Computed values

TlBa2OsO6 (C2/m) was studied in DFT (r2SCAN), where its magnetic moment per formula unit equals 0.00 μB.
PtTiO4 (Cmmm) was studied in DFT (r2SCAN), where its magnetic moment per formula unit equals 0.00 μB.
Co3Fe (P63/mmc) was studied in AM05, where its magnetic moment per formula unit equals 7.20 μB.
Within DFT-PBEsol, WFe3 (Cmcm) is found to have a magnetic moment per formula unit of 5.15 μB.
Within DFT (r2SCAN), LiMg7Sn3VO16 (P2) is found to have a magnetic moment per formula unit of 0.00 μB.
NaCu3S2 (Fd-3m) was studied in DFT (r2SCAN), where its magnetic moment per formula unit equals 0.00 μB.
MnNpF6 (Fm-3m) was studied in r²SCAN+U, where its magnetic moment per formula unit equals 8.0 μB.
Within DFT-PBEsol, Y2MnCuSi4 (Amm2) (remark: another spin order may be lower) is found to have a magnetic moment per formula unit of 1.64 μB.
Within DFT (r2SCAN), Ti2InB (P63/mmc) is found to have a magnetic moment per formula unit of 0.00 μB.
ZnNbOCl4 (Cm) was studied in r²SCAN+D4, where its magnetic moment per formula unit equals 0.00 μB.
Bi2RuAlO6 (R-3) was studied in DFT (r2SCAN) (remark: another spin order may be lower), where its magnetic moment per formula unit equals 1.00 μB.
NaIrSi3 (I4mm) was studied in DFT (r2SCAN), where its magnetic moment per formula unit equals 0.00 μB.
Ta2BSe2 (P-3m1) was studied in optB86b-vdW, where its magnetic moment per formula unit equals 0.00 μB.
TaBP2O9 (P2/c) was studied in DFT (r2SCAN), where its magnetic moment per formula unit equals 0.00 μB.
NaTlNi2O3 (P212121) was studied in DFT (r2SCAN), where its magnetic moment per formula unit equals 0.00 μB.
Within DFT (r2SCAN), Fe2CdSi (P4/mmm) (remark: doubtful: it relaxed to a cell whose proportions differ from the given one's by over 8%; another spin order may be lower) is found to have a magnetic moment per formula unit of 4.31 μB.